According to DFT-r2SCAN, InIrCoTi [F-43m] has a formation energy of -0.50 eV per atom.
At the SevenNet-l3i5 (machine-learned potential) level, ordered ScAs0.5Sb0.5 [Imma] shows an incompressibility of 71 GPa.
According to DFT-PBEsol, SrMnPtAs2 [F222] has a formation energy of -0.64 eV per atom.
At the MACE-MPA-0 (machine-learned potential) level, Ta6PtAl2 [P-62m] shows an incompressibility of 213 GPa.